Calculated properties

Within r2SCAN+rVV10, Cs2GeTe3 (C2/m, no. 12) is found to have a unit cell volume (Z = 4) of 1056 Å³.

La2CuN3 (Immm) was studied in r2SCAN meta-GGA, where its cell volume V (Z = 2) equals 180.4 Å³.

Within r2SCAN meta-GGA, La2Cu2Cd (Immm, no. 71) is found to have a cell volume V of 236.5 Å³ and a number of formula units Z of 2.

Within r2SCAN meta-GGA, La8Pd8Sn4H (Amm2, no. 38) is found to have a unit cell volume of 998.3 Å³ and a number of formula units Z of 2.

Within r2SCAN meta-GGA, Ti2TaMoSi4 (Pmm2) is found to have a unit-cell volume (8 atoms) of 119.6 Å³.

AgCuIn2Bi4 (P3m1) was studied in PET-OMat-S (machine-learned potential), where its volume of the conventional unit cell (Z = 1) equals 228.2 Å³.

Within GGA-PBEsol, AlYO3 (P3m1, no. 156) is found to have a unit-cell volume (5 atoms) of 59.08 Å³ and a volume per atom of 11.82 Å³.

Within MACE-MPA-0 (machine-learned potential), SnSiGe2 (Pmc2_1, no. 26) is found to have a volume of the unit cell of 201.1 Å³ and a number of formula units Z of 2.